Simulation summary

With r2SCAN+rVV10, we obtain for Be₃PoTe₂ (Cmc2₁) a net moment per formula unit of 0.00 μB.
Calculations on Ba2CuGe2O7 (P-421m) with HSE06 (remark: other calculations of this phase find no net moment) yield a net moment per formula unit of 1.00 μB.